Formula, Symmetry, Method, Result
YScCu, Pnma, r²SCAN, modulus of elasticity in shear 16.8 GPa; E 46.6 GPa; Poisson coefficient 0.38; D_calc 4.91 g/cm3; bulk modulus −V(∂P/∂V) 67.0 GPa; universal elastic anisotropy index 20
IrGaSi6, No. 166, r²SCAN, modulus of elasticity in shear 54 GPa; E 139 GPa
Hf2Pd2Ag, No. 127, r²SCAN, modulus of elasticity in shear 47.6 GPa; E 129 GPa; Poisson coefficient 0.35; D_calc 12.2 g/cm3; bulk modulus −V(∂P/∂V) 145 GPa; universal elastic anisotropy index 0.16
TiNb2V2B6, No. 65, r²SCAN, modulus of elasticity in shear 227 GPa; E 532 GPa; Poisson coefficient 0.17; D_calc 6.18 g/cm3; bulk modulus −V(∂P/∂V) 272 GPa; universal elastic anisotropy index 0.06